First-principles data

LaPd₂H₃ (space group Cc) by r2SCAN shifted to the HSE06 gap → refractive index for 589 nm light polarised at an angle of 5° to the a-axis 3.00, nb(589 nm) 3.08, refractive index at 589 nm for light polarized nearly perpendicular to the ab plane 4.83
film of ZnTe (110) on BeO₂H₂ (001) by r2SCAN+rVV10 → ideal work of separation 0.391 J/m^2, minimum distance across the interface d_min 2.08 Å, interface dipole potential step ΔV 0.923 eV
CaPbTi₂O₆ (space group Amm2), Ti_Ca× defect, 40 atoms per supercell by DFT-PBEsol → mean outward relaxation of the nearest neighbours around the defect -0.086 Å, displacement d_max of the most displaced host atom 0.367 Å
Hf3GeO8 (space group I-42m), Nb on Hf's site, site 4d at 0 0.5 0.25 by r2SCAN with HSE06 band edges (remark: further charges may be stable) → E_ZPL (hole capture, initial charge 0) 3.90 eV, relaxation energy E_rel (hole capture, initial charge 0) 0.94 eV, mean energy of the phonons coupled to hole capture by a centre of charge 0 78 meV, lower bound on the Huang–Rhys factor S for hole capture in charge state 0 12.1, peak photon energy emitted if hole capture by the 0 charge state is radiative 2.96 eV
BiMn₃O₈ (space group P4₃32) by r2SCAN+SOC → Bi orbital moment for magnetization along the a axis 0.008 μ_B, Mn orbital moment for magnetization along the a axis -0.018 μ_B
BaSr₂Sb₂ (space group P3̄m1), T/K = 300 by r2SCAN+rVV10 → 3rd-order/2nd-order force ratio in percent for thermal displacements with classical statistics 20, four-phonon percentage of the total scattering rate of heat-carrying phonons 7, coherences' conductivity κC as a percentage of total lattice thermal conductivity 5
PtRh (space group P6̄m2) by AM05 → minimum optical phonon frequency ω_min at the Γ point (imaginary modes negative) 95.75 cm^-1
ZnAuF₅ (space group P1̄), hole-type charge carriers by r2SCAN+SOC → Seebeck coefficient (1e+18 cm⁻³ doping, 300 K) 670 uV/K, Seebeck coefficient (1e+19 cm⁻³ doping, 300 K) 473 uV/K, Seebeck coefficient (1e+20 cm⁻³ doping, 300 K) 283 uV/K, Seebeck coefficient (1e+21 cm⁻³ doping, 300 K) 124 uV/K
ScTi₂N₃ (space group P3̄m1), spin-orbit: if heavy by anisotropic Eliashberg theory in r2SCAN → superconducting transition temperature from anisotropic Eliashberg theory in r2SCAN, including any correction for spin-orbit coupling 5.1 K
Ca₃Cu₃(AsO₄)₄ (space group P2₁/c) by DFT-r2SCAN → E_f -1.80 eV/atom
Ga₂AlPS₃ (space group Cm) by MACE-MPA-0 (machine-learned potential) → average volume per atom 22.2 Å³/atom
PaPuN₂Se (space group I4mm) by DFT-r2SCAN → convex hull distance ΔE_hull 0.0 meV per atom, cohesive energy 6.27 eV/atom, crystallographic density Dx 10.44 g/cm³, formation energy with SOC -1.938 eV/atom
Mg₂PSe (space group Cmmm) by DFT-r2SCAN → electron effective mass 0.31 m_e
PbPdPt₂O₆ (space group Cmmm) by DFT-r2SCAN → minimum optical phonon frequency ω_min at the Γ point (imaginary modes negative) 76.32 cm^-1
TlYMnSe₃ (space group Cmcm) by r2SCAN+rVV10 → calculated direct band gap 1.90 eV, calculated band-gap energy (incl. SOC) 1.75 eV
CsSbF₆ (space group R3̄), conduction electrons by r2SCAN+SOC → Seebeck coefficient (1e+18 cm⁻³ doping, 600 K) -564 uV/K, Seebeck coefficient (1e+19 cm⁻³ doping, 600 K) -367 uV/K, Seebeck coefficient (1e+20 cm⁻³ doping, 600 K) -181 uV/K, Seebeck coefficient (1e+21 cm⁻³ doping, 600 K) -52 uV/K
CsZn2GeP3 (space group Ama2) by DFT-HSE06 → calculated direct band gap 0.75 eV
HfV₃C₃Si (space group R3m), cell parameters taken from HfTa₃C₃Si by DFT-PBEsol → N(E) within ~0.2 eV of EF 0.824 states/eV per atom
amorphous Zr58Bi19Ti16Hf7 oxide by r2SCAN+rVV10 (remark: a learned potential made the glass) → harmonic vibrational heat capacity per unit mass at 500 K 0.454 kJ/(kg K), harmonic vibrational heat capacity per unit mass at 600 K 0.469 kJ/(kg K)
Ti₁₂ZnAl₃ (space group P4/mmm) by DFT-r2SCAN → ρλ along the worst axis 19.4 ×10⁻¹⁶ Ω m²
Pd₄Cu₃Ga₂ (space group P3̄m1) by DFT-r2SCAN (remark: metallic, and in good metals electrons carry most of the heat) → B/G 3.21, speed of sound (longitudinal) 4.84 km/s, shear wave velocity 2.27 km/s, average sound speed v_avg 2.55 km/s, Debye characteristic temperature 319 K, minimum lattice thermal conductivity 0.92 W/(m·K)
InF (space group P4/nmm) by r2SCAN+rVV10 (remark: has imaginary modes) → largest imaginary phonon frequency -59 cm^-1
BaMgO₂ (space group Cmcm), N_O defect, 4c site at fractional coordinates (0, 0.69, 0.25), growth optimized for forming this defect by r2SCAN with HSE06 band edges → ΔEf(q = 0) with the Fermi energy at the VBM 1.17 eV, ΔEf(q = -1) with the Fermi energy at the VBM 3.76 eV
In₂AlVO₆ (space group R3) by r2SCAN+U → modulus of rigidity (G) 75.0 GPa, modulus of elasticity 199 GPa, Poisson ratio (ν) 0.33, crystallographic density Dx 6.23 g/cm³, K 189 GPa, universal anisotropy index A^U 0.57